{"formula": "Zn3In2Se6", "sg": "R3, No. 146", "xc": "BEEF-vdW", "E_f [eV atom⁻¹]": -0.6}
{"formula": "Ca5(PO4)3F", "sg": "P63/m", "measured": "formation enthalpy -13843 kJ/mol for Ca10(PO4)6F2 (apatite)", "xc": "B3LYP", "E_f [eV atom⁻¹]": -3.2}
{"formula": "La4RhAl12", "sg": "Im-3m", "xc": "r2SCAN meta-GGA", "volume-normalized absorption cross section of a small nanosphere in water (400–700 nm) [μm²/μm³]": 12, "volume-normalized absorption cross section of a small nanosphere in water (700–1350 nm) [μm²/μm³]": 4.3}
{"formula": "BaGa4O7", "sg": "Pmn21, No. 31", "case": "nickel on the gallium site, 4b (0.25, 0.19, 0.48)", "xc": "r2SCAN with HSE06 band edges", "ZPL (h⁺ capture at q = -1) [eV]": 2.72, "structural relaxation energy after a defect of charge -1 captures a hole [eV]": 1.15, "mean phonon energy ħω for hole capture at q = -1 [meV]": 54, "lower limit on the Huang–Rhys factor for hole capture by a center of charge -1": 21.3, "classical energy barrier for hole capture by multiphonon emission at charge -1 [eV]": 0.53, "emission peak energy for radiative hole capture in charge state -1 [eV]": 1.57}
{"formula": "Sr2CaBi2", "sg": "Ibam, No. 72", "xc": "r2SCAN+rVV10", "E_above_hull [meV atom⁻¹]": 57, "atomisation energy per atom [eV atom⁻¹]": 3.28, "theoretical density [g/cm3]": 5.33, "energy of formation including the spin-orbit interaction [eV atom⁻¹]": -1.025}
{"formula": "Tl2BaMo2O8", "sg": "R-3m, No. 166", "xc": "r2SCAN meta-GGA", "E_f [eV atom⁻¹]": -2.2}
{"formula": "Co2NiSb6", "sg": "P-31m, No. 162", "xc": "r2SCAN meta-GGA", "volume [Å3/atom]": 21}
{"formula": "Ir6Zn3ZrAl2", "sg": "Immm, No. 71", "case": "(100) plane strained biaxially by +1.5%, remaining dimensions unchanged", "xc": "PET-OMat-S (machine-learned potential)", "remark": "without LO-TO splitting", "highest Γ-point phonon frequency [cm^-1]": 287}